Computed values

- NiAsTe [No. 31]: r²SCAN arsenic 4s density of states at the Fermi energy per eV per arsenic atom 0.079, arsenic 4p density of states at the Fermi energy per eV per arsenic atom 0.38, nickel 3d density of states at the Fermi energy per eV per nickel atom 0.72, tellurium 5s density of states at the Fermi energy per eV per tellurium atom 0.057, tellurium 5p density of states at the Fermi energy per eV per tellurium atom 0.39
- non-crystalline Si40N40O20, Sn incorporated on the Si site (Sn_Si): HSE06 (remark: this method missed its lab check in oxides; a learned potential made the glass; often inside a band) std. dev. over sites, vertical level vs. VBM, 0 → -1 0.45 eV, std. dev. over sites, vertical level vs. VBM, -1 → -2 0.29 eV
- C4H12I6O4Ta2 [No. 2]: r²SCAN+D3(BJ)-ATM computed band gap 1.8 eV
- CdPb3Se4 [No. 12]: PBEsol (remark: doubtful) ⟨ε_∞⟩ 19.38, directionally averaged long-wavelength refractive index 4.402
- PbSn2Ti3Zr3 [No. 189]: PBEsol elastic tensor component C33 147.1 GPa, elastic tensor component C44 76.04 GPa, Hill-averaged Poisson ratio 0.299, longitudinal sound speed in the polycrystalline material 4.990 km s⁻¹, S-wave velocity of the polycrystalline material 2.671 km s⁻¹, Debye temperature from elastic wave velocities 324.4 K
- RuThH3 [No. 63]: r²SCAN thorium 6d density of states at the Fermi energy per eV per thorium atom 0.24, thorium 5f density of states at the Fermi energy per eV per thorium atom 0.072, ruthenium 4d density of states at the Fermi energy per eV per ruthenium atom 0.28, hydrogen 1s density of states at the Fermi energy per eV per hydrogen atom 0.016
- VAgS2 [No. 194]: MACE-MPA-0 (machine-learned potential) compression modulus 58 GPa
- TaNO [No. 12], (100) plane strained biaxially by -1.2%: r²SCAN longest N bond length in the first coordination shell 2.210 angstrom, lattice strain perpendicular to the (100) planes 1.295 %
- Sn2S3Te [P-3m1], -0.5% biaxial strain in the (0001) plane: rVV10 average volume per atom 26 Å³/atom
- NH4SCN [No. 14]: r²SCAN+rVV10 electron effective mass along b 0.74 m0, effective mass m_n* for electrons 32° away from [10−1] 1.5 m0, effective mass m_n* for electrons 24° away from [101] 2.6 m0
- Sm5Si3C [P63/mcm]: r²SCAN real part ε_1 of the complex permittivity for 633 nm light 7.4, imaginary part of the dielectric function at 633 nm 16
- PdMnCaAs2 [No. 119]: r²SCAN + SOC local orbital moment on Pd for spin quantisation along the c axis 0.011 μ_B, μ_orb of Pd (spins ∥ a) 0.002 μ_B
- Ta4Cr3 [P6/mmm]: r²SCAN ΔH_f 0.1 eV atom⁻¹
- CaF2 [No. 225], Y incorporated on the Ca sublattice (Y_Ca): r²SCAN (remark: the host may rearrange around Y_Ca(-1)) metastable (0/−) thermodynamic transition level above the valence band edge 7.64 eV
- Al4Rh2Ir [No. 65]: HSE06 (remark: doubtful: it includes the strain energy of another functional's geometry) ΔH_f -1.1 eV atom⁻¹
- In7P4Sb3 [R3m]: MACE-MPA-0 (machine-learned potential) average volume per atom 30 Å³/atom
- PdSr3Ba [No. 221]: r²SCAN magnetization 0.018 T, DOS spin polarization at E_F -34 %
- MoNbSiC3 [No. 156], P3m1-type order, 21% pairs of dissimilar atoms: HSE06 (remark: doubtful: it includes the strain energy of another functional's geometry) ΔH_f 0.2 eV atom⁻¹
- NaNi(SO4)F·2H2O [No. 11]: r²SCAN+U mean atomic spin moment of nickel including its induced spin density 2 μ_B
- GeSi2 [No. 119], (001) plane strained biaxially by -2%: GFN1-xTB (tight binding) E_strained − E_unstrained 7.248 meV atom⁻¹, direction-averaged in-plane stress σ_ip (positive for tension) -2.611 GPa
- InGaAs2(100) [P-4m2] [zincblende (110)]/As2Te3(201) [C2/m]: r²SCAN+rVV10 work of separation (WoS) 0.31 J/m2, shortest nearest-neighbour distance across the interface 3.00 angstrom, interface dipole barrier 0.36 eV
- Sn2PtMg2 [No. 2]: r²SCAN CIELAB lightness 77, redness (a*) 1, b* value -2, CIELAB chroma 2
- Bi2SrBa3S [No. 71]: r²SCAN+rVV10 principal EFG component V_zz at the Sr site -11.8 ×10²¹ V/m², EFG asymmetry (Sr) 0.14, Sr NQCC (absolute value) 87.3 MHz, frequency of the uppermost Sr NQR line 14.5 MHz, principal EFG component V_zz at the Bi site -26.4 ×10²¹ V/m², EFG asymmetry (Bi) 0.77
- ZnPd2 [No. 10]: r²SCAN bare intraband plasma frequency ħω_p 5.52 eV, minimum Drude plasma frequency over polarization directions 4.74 eV, −Re(ε)/Im(ε) at a wavelength of 633 nm 0.52, solar absorptivity of the opaque material 34 %, visible light transmission (VLT) through a 10 nm film 27 %, width of the hyperbolic region 0.00 eV
- Ga3InO6 [No. 2], In-site vacancy (V_In): r²SCAN with HSE06 band edges (2−/3−) thermodynamic transition level above the valence band edge 2.76 eV, (2−/3−) thermodynamic transition level below the conduction band edge 1.00 eV
- PdPt2Co [No. 123]: PBEsol elastic tensor component C12 130.1 GPa, elastic tensor component C13 193.0 GPa, elastic tensor component C33 337.8 GPa, elastic tensor component C44 118.5 GPa, maximum local spin moment 1.967 μ_B, orbital moment of the most magnetic element 0.054 μ_B
- FePt8Al2 [C2/m]: r²SCAN magnitude of the Fe spin magnetic moment with spin-orbit coupling 3.44 μ_B, net spin moment μ_S from a spin-orbit calculation 3.96 μB per formula unit
- Nd2O6S [No. 15]: r²SCAN+rVV10 (remark: 4f moments left out) magnetic moment 0.0 μB per atom
- HgGeS [No. 156]: HSE06 + SOC σ_a/τ (undoped, 600 K) 0.0026 ×10¹⁸ per Ω m s, σ_a/τ (undoped, 900 K) 0.098 ×10¹⁸ per Ω m s, undoped electrical conductivity over relaxation time along the c axis at 600 K 0.0028 ×10¹⁸ per Ω m s, undoped electrical conductivity over relaxation time along the c axis at 900 K 0.094 ×10¹⁸ per Ω m s
- Ni2LiNaO4 [No. 2]: PBEsol (remark: doubtful: two programs disagree under PBEsol) spin polarization around the Fermi energy 58.01 %
- Sc3As2Te [No. 194]: PBEsol + SOC free-carrier plasma frequency 3.0 eV, root-mean-square Fermi velocity 0.50 ×10⁶ m/s, electron–phonon coupling-weighted log-average phonon energy ħω_log 22 meV, λ-weighted rms phonon frequency √⟨ω²⟩ 25 meV, λ⟨ω²⟩ 83 meV², median phonon energy weighted by α²F(ω)/ω 26 meV
- IrNi2Fe2 [No. 12]: r²SCAN bare intraband plasma frequency ħω_p 4.55 eV, minimum Drude plasma frequency over polarization directions 4.49 eV, −Re(ε)/Im(ε) at a wavelength of 633 nm 0.28, solar absorptivity of the opaque material 35 %, visible light transmission (VLT) through a 10 nm film 16 %, width of the hyperbolic region 0.00 eV